At the mTASK level, orthorhombic SiCN₂ [Pmn2₁, orthorhombic] (biaxially strained by +3% in the (001) plane) shows a computed energy gap of 2.55 eV. At the r2SCAN+rVV10 level, tetragonal GeSiC₂ [P4̄m2, tetragonal] shows a total magnetic moment per atom of 0.00 Bohr magnetons per atom.